First-principles data

Compound	Symmetry	Functional	Remark	Result
Nb2Ti2ZrN5	R-3m	r2SCAN	-	cell volume (hexagonal axes, Z = 3) 313.8 Å³
Cd2Zn3Te5	I-4m2	bond-order (force field)	-	cell volume 599.7 Å³; number of formula units Z 2; volume per atom 29.98 Å³
HfSi (hafnium monosilicide)	Cmmm	r2SCAN	-	cell volume (4 atoms) 69.88 Å³
Na2HgF6	Fm-3m	PET-MAD-S 1.6 (machine-learned potential)	-	cell volume 510.6 Å³; number of atoms in the cell 36; volume per atom 14.18 Å³
CdPb2STe2	P-3m1	LDA	-	cell volume (Z = 1) 165.5 Å³
naquite (iron monosilicide)	-	WC	-	cell volume (Z = 4) 86.14 Å³; volume per atom 10.77 Å³
TiCaSrGeO6	Pc	r2SCAN	-	cell volume (Z = 2) 222.6 Å³
ordered In0.4Ga0.6As	C2	PBEsol	-	cell volume (20 atoms) 498.1 Å³; volume per atom 24.91 Å³
BaCs2Cl4	I4/mmm	PBEsol+D3	-	cell volume 580.9 Å³; number of formula units Z 2
Sn3Ba	P6_3/mmc	r2SCAN	-	cell volume 258.6 Å³; number of formula units Z 2
Ga3Ta	I4/mmm	PBE	-	cell volume 128.5 Å³; number of formula units Z 2
C4H8N10O8	P-1	HSE06+D3(BJ)	doubtful: the cell isn't fully relaxed	cell volume (Z = 1) 292.9 Å³
InN (indium nitride)	-	r2SCAN+D3(BJ)	-	cell volume 61.79 Å³; number of formula units Z 2; volume per atom 15.45 Å³
Ba2HfO4	I4/mmm	MACE-MPA-0 (machine-learned potential)	-	cell volume 240.2 Å³; number of formula units Z 2
YAgS2	Imma	r2SCAN	-	cell volume (Z = 4) 353.3 Å³; volume per atom 22.08 Å³
ZrHf3O8	P-43m	PBEsol	-	cell volume 130.4 Å³; number of formula units Z 1; volume per atom 10.86 Å³
Sr3MnTa2O9	P-3m1	r2SCAN+U+rVV10	-	cell volume (15 atoms) 197.6 Å³
InAl2	P-3m1	PBEsol	-	cell volume (3 atoms) 58.92 Å³
CeSbNTe2	R-3m	r2SCAN	-	cell volume (hexagonal axes, Z = 6) 812.1 Å³
CaTa2O6 (calcium metatantalate)	P4/mmm	r2SCAN+rVV10	-	cell volume 120.0 Å³; number of formula units Z 1
Ag3Rh2Mg4	P-3m1	r2SCAN	-	cell volume (Z = 1) 146.5 Å³
CsC8 (cesium graphite)	P6/mmm	PBEsol	-	cell volume (9 atoms) 126.3 Å³
VTiCSi	P-3m1	PET-OMAD-S (machine-learned potential)	-	cell volume (8 atoms) 94.33 Å³; volume per atom 11.79 Å³
Mg2CdZnS4	P-42m	PET-OMat-S+D3(BJ) (machine-learned potential)	-	cell volume 177.7 Å³; number of formula units Z 1